We ran r²SCAN on Sr2PdPt4Ga3 (P-4m2) and found that its energy above hull is 70 meV/atom, its cohesive energy is 4.74 eV/atom, its states at Fermi level is 0.41 per eV per atom, its unenhanced Sommerfeld coefficient is 9.6 mJ/(mol K²), its density is 10.82 g/cm³ and its formation energy with spin-orbit coupling is -0.822 eV/atom.

When trigonal TaNbN (P31m) is calculated with PBEsol+DMFT, the electronic heat capacity coefficient γ is 2.784 mJ/(mol K²).

When melt-quenched amorphous Sb40S36Te24 is calculated with r2SCAN+rVV10 (remark: a learned potential made the glass), the vibrational entropy at 300 K is 5.14 k_B per atom and the zero-point energy is 25.5 meV/atom.

We ran r2SCAN+rVV10 on orthorhombic GeS2 (Ibam) and found that its vibrational entropy (50 K) is 14.1 J/(mol K), its vibrational entropy (100 K) is 33.9 J/(mol K), its vibrational entropy (200 K) is 66.6 J/(mol K), its vibrational entropy (298 K) is 91.2 J/(mol K), its vibrational entropy (600 K) is 139.8 J/(mol K) and its vibrational entropy (1000 K) is 177.3 J/(mol K). Experimentally, GeS2 (orthorhombic, Fdd2) has a standard entropy of 87.4 J/(mol K) (298 K).

We ran r²SCAN on Zr2MnPd9 (P4/mmm) and found that its energy above hull is 0.0 meV/atom, its cohesive energy is 5.00 eV/atom, its states at Fermi level is 0.27 per eV per atom, its unenhanced Sommerfeld coefficient is 7.7 mJ/(mol K²) and its density is 10.57 g/cm³.

We ran PBEsol+DMFT on tetragonal V5Se2 (I4/mmm) (on the lattice of Nb5Se2) and found that its electronic heat capacity coefficient γ is 26.089 mJ/(mol K²).

When tetragonal UCo2Si2 (I4/mmm) is calculated with r2SCAN, harmonic, at constant volume, the harmonic heat capacity at 298 K by r2SCAN is 109.5 J/(mol K).

When hexagonal ZrV3B8 (P6/mmm) is calculated with PBEsol+DMFT, the electronic heat capacity coefficient γ is 11.26 mJ/(mol K²).

When anti-NiAs-type RhB is calculated with GGA-PBEsol, the lowest optical phonon at the zone centre (negative if imaginary) is 217.0 cm⁻¹, the mean linear thermal expansion coefficient at 300 K is 7.110 10⁻⁶/K, the mean Grüneisen parameter at 300 K is 1.946, the heat capacity at constant pressure at 300 K is 39.90 J/(mol K) and the entropy at 298.15 K is 39.14 J/(mol K).

When tetragonal Rb2EuNb2O7 (I4/mmm) is calculated with r²SCAN, the energy above hull is 0.0 meV/atom, the cohesive energy is 5.90 eV/atom, the states at Fermi level is 0.26 per eV per atom, the unenhanced Sommerfeld coefficient is 7.3 mJ/(mol K²) and the density is 5.72 g/cm³.

We ran r2SCAN+rVV10 on amorphous Si74Sr26 oxide (remark: a learned potential made the glass) and found that its vibrational entropy at 300 K is 2.04 k_B per atom and its zero-point energy is 93.1 meV/atom.

When tetragonal Co2AuSn (P4/mmm) (+2% biaxial strain in the (100) plane) is calculated with PBEsol+DMFT, the electronic heat capacity coefficient γ is 41.08 mJ/(mol K²).